Computed values

## Sc2Se3, two-dimensional crystal, two layers, turned 180°, Se over a deeper Se
HSE06+D3 results
remark: doubtful: two programs disagree under rev-vdW-DF2
bilayer binding energy: 0.217 J/m²

## ZrSeHI, sheet, two layers, turned 180°, Se over I
vdW-DF-cx results
bilayer binding energy: 0.224 J/m²

## ZnSnO3, two-dimensional crystal, two layers, parallel, O over a deeper O
BEEF-vdW results
bilayer binding energy: 0.215 J/m²